DFT results

r²SCAN run on Li8Hg2In (R-3m) finished: average net Bader charge per Li atom = 0.85 e, average net Bader charge per Hg atom = -2.05 e, average net Bader charge per In atom = -2.66 e
r2SCAN+U+rVV10 run on Cs3Mo2I9 (P63/mmc) finished: formation energy relative to the convex hull = 0.0 meV atom⁻¹, density = 4.94 g/cc, ΔH_f (incl. SOC) = -1.070 eV atom⁻¹
r2SCAN with HSE06 band edges run on cubic MgO2, carbon replacing oxygen (C_O), in equilibrium with the phases into which the crystal would decompose finished: charge-state +2 formation energy (E_F at the VB maximum) = 4.81 eV, charge-state +1 formation energy (E_F at the VB maximum) = 5.47 eV, charge-state -1 formation energy (E_F at the VB maximum) = 7.95 eV, charge-state -2 formation energy (E_F at the VB maximum) = 10.30 eV
r2SCAN shifted to the HSE06 gap run on half-Heusler ZrCoSb (F-43m) finished: direct optical absorption coefficient α at λ = 589 nm = 0.00 per μm, ideal solar conversion efficiency of a 0.5 micron thick PV cell without phonon-assisted absorption = 6.7 %